First-principles data

With r²SCAN+D4, we obtain for Cs2AlCl5 (space group I4mm) a static dielectric constant ε0 of 4.7.
Calculations on SrCO3 (space group No. 160) with DFT-r2SCAN yield a calculated minimum vertical band gap of 5.300 eV.
Calculations on Na2S·5H2O (space group No. 63) with r²SCAN+rVV10 (remark: without LO-TO splitting) yield an ω_max(Γ) of 3541 cm⁻¹.
With DFT-PBEsol, we obtain for PdWNb6 (space group No. 139) a density of states N(E) averaged over approximately EF ± 0.2 eV of 0.762 states/eV per atom, a Hill-averaged shear modulus GH of 67.29 GPa, a modulus of elasticity (Hill average) of 182.1 GPa, an elastic stiffness c11 of 308.6 GPa, an elastic stiffness c12 of 163.1 GPa and an elastic stiffness c13 of 153.1 GPa.
Calculations on the RbN3(100)/Bi2Se3(0001) interface with r²SCAN+rVV10 yield a work of separation of 0.22 J/m^2, a shortest distance across the interface of 3.24 angstrom and an interface dipole of -0.13 eV.
Calculations on CsSrAsCl6 (space group P312) with r²SCAN+rVV10 shifted to the HSE06 gap yield an ordinary refractive index at 589 nm of 1.84 and a nc(589 nm) of 1.83.
Calculations on Zn4Cd3S6Se (space group No. 160) with PET-MAD-S 1.6 (machine-learned potential) yield a lowest optical phonon frequency at Γ (imaginary shown as negative) of 25.51 cm⁻¹.
Calculations on LuScO3 (space group P63cm) with DFT-r2SCAN yield a crystallographic density Dx of 6.89 g/cm³, a ΔE vs. competing phases of 45 meV atom⁻¹ and a cohesive energy (E_coh) of 7.19 eV per atom.
Calculations on TaAlO4 (space group No. 14) with DFT-r2SCAN yield a stiffness coefficient c11 of 375 GPa, a stiffness coefficient c12 of 175 GPa, a stiffness coefficient c13 of 149 GPa, a stiffness coefficient c22 of 325 GPa, a stiffness coefficient c23 of 178 GPa and a stiffness coefficient c33 of 438 GPa.
Calculations on InFeSc2 (space group No. 123) with DFT-r2SCAN yield a crystallographic density Dx of 5.56 g/cm³.
Calculations on Sn4PdCo (space group No. 166) with DFT-r2SCAN yield a V/N of 20.9 Å^3/atom.
Calculations on cubic CdS(100) on a Mg2NF(001) substrate with r²SCAN+rVV10 with HSE06 band edges yield a VBO (CdS − Mg2NF) of -0.57 eV and a CBO (CdS − Mg2NF) of -2.13 eV.
With DFT-PBEsol, we obtain for LuPdSn2 (space group P4/nmm) a V/N of 21.5 Å^3/atom.
With DFT-HSE06, we obtain for an oxygen-on-fluorine substitution in La2NBr2F (space group No. 72) (remark: further charges may be stable) a (0/-) defect level above the top of the valence band of 0.56 eV and a (0/-) defect level below the bottom of the conduction band of 3.20 eV.
Calculations on holes in ReTe2 (space group No. 2) with HSE06 with spin–orbit coupling yield a thermopower at 300 K for a doping level of 1e+18 cm⁻³ of 543 μV K⁻¹, a thermopower at 300 K for a doping level of 1e+19 cm⁻³ of 346 μV K⁻¹, a thermopower at 300 K for a doping level of 1e+20 cm⁻³ of 161 μV K⁻¹ and a thermopower at 300 K for a doping level of 1e+21 cm⁻³ of 32 μV K⁻¹.
With r²SCAN shifted to the HSE06 gap, we obtain for cubic double perovskite NbGdBa2O6 a long-wavelength refractive index of 2.06, an optical dielectric constant of 4.25, a real refractive index (589 nm) of 2.11, an Abbe value of 31, a photon energy at which the direct absorption coefficient reaches 1 μm⁻¹ of 4.45 eV and a calculated absorption onset relative to the band gap of 0.01 eV.
Calculations on Ti2InN (space group R-3m) with MS2 yield a density of states N(E) averaged over approximately EF ± 0.2 eV of 0.579 states/eV per atom and an average Fermi velocity of 2.663 10⁵ m/s.
Calculations on Bi2NdO4Cl (space group No. 123) (absolute temperature 600 K) with DFT-r2SCAN yield an intragranular κ_lat along the a axis (grain size 100 nm) of 3.3 W/m-K, a κL ∥ b (within one 100 nm grain) of 3.3 W/m-K and a c-axis lattice thermal conductivity of a single 100 nm grain of 0.57 W/m-K.
Calculations on CaAg3Zn2 (space group P63/mmc) with DFT-r2SCAN yield a real part of the dielectric constant at a wavelength of 633 nm of -14 and an Im(ε) at 633 nm of 11.
With MACE-MPA-0 (machine-learned potential), we obtain for Ti4C5 (space group I4/m) (on the lattice of Ti4O5) a lowest optical phonon frequency at Γ (imaginary shown as negative) of 266.2 cm⁻¹.
Calculations on GeMoTe6 (space group No. 12) with r²SCAN+rVV10 yield a V/N of 28.8 Å^3/atom.
Calculations on Si3Ge2Sn (space group No. 119) (-3.6% [001] uniaxial strain, lateral dimensions fixed) with revM06 yield a calculated energy gap of 1.64 eV.
With r²SCAN with HSE06 band edges, we obtain for a vacancy on the nitrogen sublattice in Ca2GeSiN4 (space group No. 82) (remark: further charges may be stable) a number of unpaired electrons in the +3 charge state of 0.00, a number of unpaired electrons in the +2 charge state of 1, a number of unpaired electrons in the +1 charge state of 0.00, a number of unpaired electrons in the 0 charge state of 1 and a number of unpaired electrons in the -1 charge state of 0.00.
With DFT-r2SCAN, we obtain for V6GeP (space group Pm-3) a N_3d(EF) of V in states/(eV·V atom) of 1.13, a N_4s(EF) of Ge in states/(eV·Ge atom) of 0.012, a N_4p(EF) of Ge in states/(eV·Ge atom) of 0.12 and a N_3p(EF) of P in states/(eV·P atom) of 0.072.